Computed values

Crystal  Symmetry  Method  Remark  Total spin moment per formula unit [μB]
LaAlF6  R-3m  r2SCAN meta-GGA  -  0.00
GdZnPO  R-3m  DFT (PBEsol)  other calculations of this phase find no net moment  7.0